According to PET-OMAD-S (machine-learned potential), chalcopyrite MgSiAs2 [I-42d] has a cell volume V of 374.0 Å³, a number of atoms in the cell of 16 and a volume per atom of 23.38 Å³.
At the DFT-PBEsol level, kesterite CZTSe shows a cell volume V (16 atoms) of 362.4 Å³.
At the DFT (r2SCAN) level, MgNi4Au [F-43m] shows a volume of the conventional unit cell (Z = 4) of 304.1 Å³.
At the PET-MAD-S 1.6 (machine-learned potential) level, Na3Ba2CaP2As [Amm2] shows a unit cell volume (18 atoms) of 485.2 Å³ and a volume per atom of 26.96 Å³.
According to MACE-MPA-0 (machine-learned potential), V5Pt [P-1] has a cell volume (Z = 1) of 82.14 Å³.
At the hybrid DFT (HSE06) level, MgCdVO4 [Cm] shows a conventional cell volume (14 atoms) of 171.3 Å³.
According to DFT (r2SCAN), Cd2(CN2)F2 [P2/m] has a volume of the unit cell of 103.5 Å³ and a number of atoms in the cell of 7.
According to HSEsol, BaZnGe [P63/mmc] has a volume of the unit cell (6 atoms) of 161.6 Å³.
At the SCAN level, In4Al2AsP5 [P3m1] shows a unit cell volume of 289.7 Å³ and a number of formula units Z of 1.
According to SevenNet-l3i5 (machine-learned potential), CrB-type nickel monoboride has a unit cell volume (8 atoms) of 64.28 Å³.
At the DFT (r2SCAN) level, DyPdCd2 [Cmcm] shows a cell volume V (Z = 4) of 341.6 Å³.
According to hybrid DFT (HSE06), CaCuPtSi2 [I-4m2] has a unit cell volume (10 atoms) of 168.6 Å³.
At the hybrid DFT (HSE06) level, Rb4Li4TeSe3 [I4mm] shows a unit cell volume of 675.6 Å³, a number of formula units Z of 2 and a volume per atom of 28.15 Å³.
According to DFT (r2SCAN), Zr4AlSiN2 [P-6m2] has a volume of the conventional unit cell (Z = 1) of 127.4 Å³.
At the DFT-PBE level, AlN [F-43m] shows a cell volume (8 atoms) of 85.52 Å³.
According to DFT-PBEsol, Rh4As4Se3S [R3] has a unit cell volume (hexagonal axes) of 610.5 Å³ and a number of atoms in the cell of 36.
According to DFT (r2SCAN), CuHgSe2 [P21/c] has a conventional cell volume of 356.5 Å³ and a number of atoms in the cell of 16.
According to DFT (r2SCAN), RbLiWO4 [P63] has a cell volume V of 254.1 Å³ and a number of formula units Z of 2.
At the PET-MAD-S 1.6 (machine-learned potential) level, W2MoTiSi5 [Cm] shows a unit cell volume of 249.5 Å³ and a number of formula units Z of 2.
According to DFT (LDA), Au2InSn [P4/mmm] has a volume of the conventional unit cell (Z = 1) of 80.53 Å³.
At the HISS level, Au2CdPbS3Te [Cm] shows a cell volume (16 atoms) of 424.4 Å³.
At the DFT (r2SCAN) level, MoRhB [Pnma] shows a conventional cell volume (Z = 4) of 139.4 Å³.
According to DFT (r2SCAN), ordered CdSe0.75S0.25 [P-43m] has a conventional cell volume (8 atoms) of 223.6 Å³ and a volume per atom of 27.95 Å³.
According to DFT (r2SCAN), La3MgCu3 [Cmcm] has a volume of the conventional unit cell (28 atoms) of 676.8 Å³ and a volume per atom of 24.17 Å³.
At the DFT (LDA) level, KHCl2 [I4/mcm] shows a unit cell volume of 336.0 Å³ and a number of formula units Z of 4.
According to MACE-MPA-0 (machine-learned potential), ordered Ta3W0.5Mo0.5 [Pmmm] has a unit cell volume (8 atoms) of 141.4 Å³.
According to DFT-PBEsol, B2AsPO8 [I-4] has a cell volume of 532.8 Å³ and a number of atoms in the cell of 48.
At the DFT-PBEsol level, zircon-type hafnium silicate (remark: doubtful) shows a unit cell volume (Z = 4) of 256.6 Å³.
At the r2SCAN+rVV10+SOC level, VW2 [I4/mmm] shows a conventional cell volume (6 atoms) of 88.90 Å³ and a volume per atom of 14.82 Å³.
According to DFT (r2SCAN), TiSi3O8 [Immm] has a conventional cell volume (Z = 2) of 203.2 Å³.
At the r2SCAN+rVV10 level, BiZr3Te2 [P-62m] shows a unit-cell volume (6 atoms) of 148.3 Å³.
According to DFT (r2SCAN), GdWO4Cl [C2/m] has a unit cell volume (28 atoms) of 502.3 Å³.